Simulation summary

Compound; Space group; Method; Magnetic moment [μB/atom]
monoclinic V6C5; No. 12; DFT (r2SCAN); 0.00
tetragonal KF3; No. 140; DFT (r2SCAN); 0.00
BaOs2O6; Cmmm; DFT (r2SCAN); 0.00
D022 HfAl3; I4/mmm; r²SCAN+rVV10; 0.00